Computed values

With HSE03, we obtain for μ-Nb6Ni7 a cell volume V (hexagonal axes, Z = 3) of 531.0 Å³ and a volume per atom of 13.62 Å³.
With r2SCAN, we obtain for Ru4Ga4Ge4Si in No. 64 a cell volume V of 799.8 Å³ and a number of formula units Z of 4.